Simulation summary

## BeGeN2 (space group I-42d), Ge vacancy
r²SCAN with HSE06 band edges results
(3−/4−) CTL above the VBM: 3.84 eV
(3−/4−) CTL below the CBM: 0.62 eV

## Ru$_{3}$LaB$_{2}$ (space group P6/mmm, hexagonal)
Meep, on r²SCAN results
wire-grid extinction ratio (ER) at λ = 365 nm: 39.5 dB
wire-grid transmission for the passed polarisation at 365 nm: 63 %

## Nb$_{4}$Mn$_{2}$Bi$_{4}$Sr$_{4}$O$_{23}$ (space group C2/m, monoclinic)
r²SCAN+U results
separation of the two highest valence bands in the VBM spin channel: 0.65 eV

## ZrBa$_{2}$S$_{4}$ (space group I4/mmm, tetragonal), Nb$_\text{Zr}$ defect
r²SCAN+rVV10 with HSE06 band edges results
remark: further charges may be stable; The perfect crystal gains by a distortion that a defect or a carrier set off in another calculation, so it is probably unstable at 0 K, and these numbers are for the undistorted form
(+/0) CTL above the VBM: 0.98 eV
(+/0) CTL below the CBM: 0.37 eV

## HfRh6SiP3 (space group P-6)
r2SCAN results
optical reflectivity R at 450 nm: 46 %
optical reflectivity R at 550 nm: 52 %
optical reflectivity R at 633 nm: 50 %
optical reflectivity R at 650 nm: 50 %

## SrCrO(AsO4) (space group C2/c)
r²SCAN+U shifted to the HSE06 gap results
long-wavelength index of refraction: 1.89
optical permittivity ε$_{opt}$: 3.58
589 nm refractive index: 1.93
Δn(λ → ∞): 0.155
double refraction for 589 nm light: 0.171
Abbe coefficient: 29

## IrFe$_{14}$Ge (space group Cmmm, orthorhombic)
r2SCAN results
DOS at the Fermi level (SOC included): 0.55 per eV per atom

## PtSeO$_{4}$ (space group Cmcm, orthorhombic), at 5 GPa
r2SCAN results
atomic volume: 11.4 Å³/atom

## Na$_{2}$AsTe$_{2}$ (space group P2$_{1}$2$_{1}$2$_{1}$, orthorhombic)
r²SCAN+rVV10 results
ρ: 4.26 g/cm3
energy above the convex hull of competing phases: 0 meV atom⁻¹
cohesive energy (E$_{coh}$): 2.75 eV atom⁻¹

## Al$_{2}$Cu$_{3}$La (space group Cmmm, orthorhombic)
r2SCAN results
spectral extent of optical hyperbolicity: 0.00 eV
absorptive part ε$_{2}$ of the interband dielectric function averaged from 800 to 2500 nm: 29

## PbO2 (space group Pnma)
HSE06 results
net magnetization: 0.00 Bohr magnetons per atom

## W$_{3}$Nb (space group P4/mmm, tetragonal)
r2SCAN results
ε$_{1}$ at 633 nm: -3.5
imaginary relative permittivity (2nk) at 633 nm: 24

## chalcopyrite ZnGeAs2 (space group I-42d)
PBEsol results
lowest optical phonon frequency at Γ (imaginary shown as negative): 66.43 cm-1

## barium metatantalate (BaTa$_{2}$O$_{6}$) (space group P-31m, trigonal), Ti$_\text{Ta}$ defect
r²SCAN with HSE06 band edges results
remark: further charges may be stable
zero-phonon line for electron capture in charge state 0: 4.90 eV
relaxation energy for electron capture in charge state 0: 1.64 eV
average phonon energy ⟨ħω⟩ for electron trapping at a defect of charge 0: 56 meV
lower limit of the Huang-Rhys parameter for electron capture at q = 0: 29.4
vertical emission energy for radiative electron capture by the 0 state: 3.26 eV

## Al$_{3}$P$_{2}$As (space group Imm2, orthorhombic), at 3 GPa
GFN1-xTB (tight binding) results
atomic volume: 20.6 Å³/atom

## Bi$_{6}$InCa$_{2}$ (space group C2/m, monoclinic)
r²SCAN+rVV10 results
average net Bader charge per Ca atom: 1.35 e
average net Bader charge per In atom: -0.10 e
average net Bader charge per Bi atom: -0.43 e

## GeSi$_{10}$C (space group P3m1, trigonal), -3% biaxial strain in the (0001) plane, other dimensions held
MACE-MPA-0 (machine-learned potential) results
lowest optical phonon frequency at Γ (imaginary shown as negative): 56.04 cm-1

## copper(I) oxide (Cu$_{2}$O) (space group P2$_{1}$/m, monoclinic), holes
r²SCAN with spin–orbit coupling results
remark: The undoped crystal's own electrons and holes change the coefficient by 10 μV/K or more up to 10²⁰ per cm³ at 300 K, up to 10²⁰ at 600 K and up to 10²¹ at 900 K, and the second set's often at heavier doping and lower temperature too. Those values, of which some even have their sign reversed, hang on the overlap, and on giving electrons and holes the same relaxation time. r2SCAN can close a real gap. HSE06 gives these bands a gap of 0.35 eV
Seebeck coefficient at 600 K and a carrier concentration of 1e+18 cm⁻³: -7 μV/K
Seebeck coefficient at 600 K and a carrier concentration of 1e+19 cm⁻³: -4 μV/K
Seebeck coefficient at 600 K and a carrier concentration of 1e+20 cm⁻³: 19 μV/K
Seebeck coefficient at 600 K and a carrier concentration of 1e+21 cm⁻³: 78 μV/K

## Pd$_{2}$NiCr (space group P4/mmm, tetragonal)
r2SCAN results
L* value: 80
a* value: 1
b* (CIELAB color): 2
colour coordinate C* (CIELAB): 3

## ScMg8Au6 (space group R-3)
r2SCAN results
position of the reflectivity dip: 650 nm
reflectance R(λ$_{dip}$): 56 %

## Li2CdPbO4 (space group Imma), Imma order with 62% unlike pairs
SevenNet-l3i5 (machine-learned potential) results
modulus of rigidity (Hill average): 49.44 GPa
Young's modulus (Voigt–Reuss–Hill average): 126.2 GPa
frequency of the highest optical mode at Γ in the computed cell: 429.4 cm-1
energy per atom referenced to the P2/m atomic arrangement: 88.58 meV atom⁻¹
ν$_{H}$: 0.276
polycrystalline longitudinal sound velocity: 4.810 km s⁻¹

## CrCaP$_{4}$O$_{12}$ (space group C2/c, monoclinic)
r²SCAN+U shifted to the HSE06 gap results
principal refractive index at 589 nm (50° from a): 1.56
b-axis refractive index at 589 nm: 1.58
refractive index n for 589 nm light polarised at 20° to the c axis: 1.59

## CaCo3Cu5 (space group Imm2)
r2SCAN results
E$_{f}$: 0.04 eV atom⁻¹

## Ba(BrO3)2·H2O (space group C2/c)
r2SCAN results
vibrational free energy F$_{vib}$ at T = 50 K: 102 meV atom⁻¹
vibrational free energy F$_{vib}$ at T = 100 K: 99 meV atom⁻¹
vibrational free energy F$_{vib}$ at T = 200 K: 85 meV atom⁻¹
vibrational free energy F$_{vib}$ at T = 298 K: 64 meV atom⁻¹
vibrational free energy F$_{vib}$ at T = 600 K: -34 meV atom⁻¹
vibrational free energy F$_{vib}$ at T = 1000 K: -216 meV atom⁻¹

## perovskite erbium chromite
r²SCAN+U+rVV10, without spin-orbit coupling, over all directions results
electron effective mass: 1.36 m_e

## half-Heusler RuVSb (space group F-43m, cubic), holes
HSE06 with spin–orbit coupling results
Seebeck coefficient at 300 K and a carrier concentration of 1e+18 cm⁻³: 623 μV/K
Seebeck coefficient at 300 K and a carrier concentration of 1e+19 cm⁻³: 426 μV/K
Seebeck coefficient at 300 K and a carrier concentration of 1e+20 cm⁻³: 237 μV/K
Seebeck coefficient at 300 K and a carrier concentration of 1e+21 cm⁻³: 80 μV/K

## a-SiAlON (37 at.% Si, 5.5 at.% Al, 7.5 at.% O and 50 at.% N)
r²SCAN+rVV10 results
remark: a learned potential made the glass
mass density: 3.03 g/cm3

## Np$_{2}$YK$_{3}$Te$_{6}$ (space group C2/m, monoclinic)
r²SCAN+rVV10 results
m$_{e}$*[010]: 0.47 m_e
effective mass of electrons at an angle of 2° to the crystallographic a axis: 0.55 m_e
electron effective mass at 2° from the normal to the ab plane: 0.78 m_e

## Al$_{2}$Ag$_{2}$Ba (space group I4/mmm, tetragonal)
r2SCAN results
remark: metallic, and in good metals electrons carry most of the heat
ratio of bulk to shear moduli (K/G): 2.46
speed of sound (longitudinal): 3.66 km s⁻¹
S-wave velocity V$_{S}$: 1.88 km s⁻¹
average speed of sound: 2.11 km s⁻¹
Θ$_{D}$: 217 K
minimum lattice contribution to the thermal conductivity: 0.50 W/(m K)

## Ni3Fe (space group P4/nmm), (100) surface, 3.7 Å film
EAM (force field) results
surface formation energy: 2.01 J/m^2

## Rb2P3 (space group Fmmm)
r²SCAN+rVV10 results
mean onsite force constant of the rubidium atoms: 31 N/m
mean onsite force constant of the phosphorus atoms: 159 N/m

## Cu$_{2}$La$_{2}$SrO$_{6}$ (space group I4/mmm, tetragonal)
r2SCAN results
E$_{f}$: -2.53 eV atom⁻¹